Calculated properties

| Formula | Theory | Remark | Electron barrier [eV] | Hole barrier [eV] |
|---|---|---|---|---|
| BaSi on O-terminated diamond(001) | r2SCAN with HSE06 band edges | this method failed its lab check | 3.74 | 1.56 |
| Pt$_{2}$Si$_{3}$(0001) deposited on Ca$_{4}$Bi$_{2}$O(001) | r2SCAN+rVV10 with HSE06 band edges | this method failed a lab check: a barrier's change between two metals on one substrate | 0.90 | 0.02 |
| NbPt2 on AlN(10-10) | r2SCAN with HSE06 band edges | this method failed its lab check | 2.84 | 2.76 |
| Fm-3m ScSb(100) on P63/mmc InSe(0001) | r2SCAN+rVV10 with HSE06 band edges | this method failed a lab check: a barrier's change between two metals on one substrate | -0.24 | 1.36 |